Ta3Te2S4 (#156) by DFT-HSE06 => calculated band gap 0.00 eV
MgH4C4O6 (#15) by DFT-r2SCAN (remark: without LO-TO splitting) => top optical phonon 3256 cm⁻¹